Calculated properties

compound & space group & case & method & remark & result \\
\hline
L21 Co$_2$ZrSn & - & - & r²SCAN & - & nearest neighbours (Co–Sn) 2.71 Å; nearest neighbours (Co–Zr) 2.71 Å \\
monoclinic AgZnGaS$_3$ & Cm, no. 8 & - & HSE & - & electronic permittivity 5.58; lowest optical vibration at Γ 49 cm⁻¹; highest vibration at Γ, with the longitudinal shift 413 cm⁻¹ \\
Sm2Ir3Ge5 & Ibam & - & r²SCAN & - & states at Fermi level with spin-orbit coupling 0.33 per eV per atom \\
monoclinic KNaNbF$_6$ & C2/c, no. 15 & - & r²SCAN & - & effective density of valence states at 300 K 1e+21 per cm³; distance to the next valence band of its spin 0.00 eV \\
trigonal RbAu$_3$S$_2$ & P$\bar{3}$m1, no. 164 & - & HSE & - & calculated least direct gap 2.72 eV; calculated band gap with spin-orbit coupling 2.10 eV; calculated least direct gap with spin-orbit coupling 2.38 eV \\
LaAg2CuF8 & P-1 & - & r²SCAN & - & spin polarisation at Fermi level 100 % \\
monoclinic RuOF & P2$_1$/c, no. 14 & - & r²SCAN & - & nearest neighbours (Ru–O) 1.91 Å; nearest neighbours (Ru–F) 2.11 Å \\
orthorhombic Mg$_3$RhIn & Cmcm, no. 63 & (023) facet & r²SCAN & - & surface energy 1.08 J/m2 \\
orthorhombic FePSe & Pmn2$_1$, no. 31 & - & r²SCAN & - & mean Bader charge (Fe) 0.55 e; mean Bader charge (P) -0.16 e; mean Bader charge (Se) -0.39 e \\
monoclinic Zr$_2$NiGa$_3$ & Cm, no. 8 & - & r²SCAN & - & states at the Fermi level per eV per atom of its element (Zr 4d) 0.80; states at the Fermi level per eV per atom of its element (Ni 3d) 0.54; states at the Fermi level per eV per atom of its element (Ga 4s) 0.013; states at the Fermi level per eV per atom of its element (Ga 4p) 0.16 \\
monoclinic Ca$_9$Fe$_2$N$_8$ & C2/m, no. 12 & - & r²SCAN & - & elastic constant (C44) 48.0 GPa; elastic constant (C55) 34.2 GPa; elastic constant (C66) 47.2 GPa; elastic constant (C15) 10.5 GPa; elastic constant (C25) -0.1 GPa; elastic constant (C35) 16.0 GPa \\
rhombohedral CdAl$_4$Sb$_4$S & R3m, no. 160 & - & r2SCAN + spin-orbit coupling & The undoped crystal's own electrons and holes change the coefficient by 10 μV/K or more up to 10¹⁸ per cm³ at 900 K, and the second set's often at heavier doping and lower temperature too. Those values hang on the gap, and on giving electrons and holes the same relaxation time. r2SCAN usually makes a gap too narrow. HSE06 gives these bands a gap of 1.14 eV & undoped Seebeck coefficient (a, 600 K) 34 μV/K; undoped Seebeck coefficient (c, 600 K) -810 μV/K; undoped Seebeck coefficient (c, 900 K) -562 μV/K \\
potassium sodalite (K$_4$Al$_3$Si$_3$O$_{12}$Cl) & - & - & r²SCAN & - & mean phonon frequency (K) 138 cm-1; mean phonon frequency (Al) 500 cm-1; mean phonon frequency (Si) 606 cm-1; mean phonon frequency (O) 498 cm-1; mean phonon frequency (Cl) 114 cm-1 \\
cubic CaAu$_4$Bi & F$\bar{4}$3m, no. 216 & - & r²SCAN & - & mean Bader basin volume (Ca) 13.7 Å³; mean Bader basin volume (Au) 21.6 Å³; mean Bader basin volume (Bi) 27.4 Å³ \\
rhombohedral Sr$_2$Zr$_7$O$_{16}$ & R$\bar{3}$, no. 148 & - & r²SCAN & - & elastic constant (C11) 300 GPa; elastic constant (C12) 129 GPa; elastic constant (C13) 125 GPa; elastic constant (C33) 323 GPa; elastic constant (C44) 100 GPa; elastic constant (C14) 1.2 GPa \\
InGa6P7 & Imm2 & +2.4% biaxial strain in the (001) plane & GFN1-xTB (tight binding) & - & volume 23.3 Å³/atom \\